First-principles data

C11H19ClN2Pd (space group #2); r²SCAN+rVV10; electron effective mass along an axis tilted 7 degrees from [1−10]: 2.2 m_e; electron effective mass along an axis tilted 3 degrees from [110]: 4.7 m_e
LiMnAs (space group P4/nmm); DFT (r2SCAN); electron mass m* in the basal (ab) plane: 0.83 m_e; conduction-band effective mass along c: 0.62 m_e
NaBaYCl6 (space group P-31c); r²SCAN+rVV10; electron mass m* in the basal (ab) plane: 3.4 m_e; conduction-band effective mass along c: 5.6 m_e
Ca2Zr3O8 (space group C2/m); DFT (r2SCAN); m_e* at 8° from c: 0.75 m_e; m_e*[010]: 1.1 m_e; electron effective mass at 8° from the normal to the bc plane: 3.1 m_e
Ba3Br2F4 (space group #139); DFT (r2SCAN); electron mass m* in the basal (ab) plane: 0.46 m_e; conduction-band effective mass along c: 1.7 m_e
AcAgTeSe (space group #166); r²SCAN+rVV10; electron mass m* in the basal (ab) plane: 0.26 m_e; conduction-band effective mass along c: 1.1 m_e
manganese palladium oxide (MnPd3O6) (space group #65); r²SCAN+U; m_e*[010]: 0.89 m_e; electron mass parallel to the a-axis: 1.5 m_e; conduction-band effective mass along c: 1.7 m_e
C12H8N2NaO8P (space group #2); r²SCAN+rVV10; m_e* at 16° from b: 6.6 m_e; electron effective mass along an axis tilted 20 degrees from [10−1]: 13 m_e; electron effective mass at 17° from the normal to the bc plane: 22 m_e
potassium indium ruthenium oxide (K4In3RuO8) (space group #166); DFT (r2SCAN); electron mass m* in the basal (ab) plane: 7.3 m_e; conduction-band effective mass along c: 16 m_e
cesium cerium yttrium selenide (Cs3CeY2Se6) (space group #12); r²SCAN+rVV10; m_e*[010]: 0.57 m_e; electron effective mass in a direction tilted 3 degrees from the a axis: 0.58 m_e; electron m* at 3° relative to the a–b plane normal: 0.65 m_e
Tl3Mg2SbS6 (space group #12); DFT (r2SCAN); electron m* at 3° relative to the a–b plane normal: 0.37 m_e; m_e*[010]: 0.64 m_e; electron effective mass in a direction tilted 3 degrees from the a axis: 0.80 m_e
C8H16CaO9P2 (space group #15); r²SCAN+rVV10; conduction-band effective mass along c: 1.0 m_e; m_e*[010]: 1.9 m_e
magnesium manganese chloride (Mg5MnCl12) (space group #12); r²SCAN+U+rVV10; m_e*[010]: 3.6 m_e; electron mass parallel to the a-axis: 3.6 m_e
C13H14N2O2 (space group P-1); r²SCAN+rVV10; m_e* at 16° from b: 7.5 m_e; electron effective mass at 3° from the normal to the bc plane: 29 m_e; electron m* at 15° relative to the a–b plane normal: 34 m_e
thallium dysprosium bismuth sulfide (Tl4Dy3BiS8) (space group #166); r²SCAN+rVV10; electron mass m* in the basal (ab) plane: 0.44 m_e; conduction-band effective mass along c: 0.35 m_e
CaNi2RuO6 (space group R3); r²SCAN+U; electron mass m* in the basal (ab) plane: 18 m_e; conduction-band effective mass along c: 3.9 m_e